Calculations on cubic ZrFe4Rh in F-43m, #216 with DFT-r2SCAN yield a colour CIELAB (L*) of 82, a colour CIELAB (a*) of 1, a colour CIELAB (b*) of 7 and a colour CIELAB (C*) of 7.